Compound & Space group & Method & Energy above hull (E$_{hull}$) [meV per atom] & Cohesive energy [eV per atom] & Crystallographic density D$_{x}$ [g/cm3] \\
\hline
VBa$_{2}$Se$_{3}$F$_{2}$ & Pnma & r2SCAN & 0.0 & 4.76 & 5.02 \\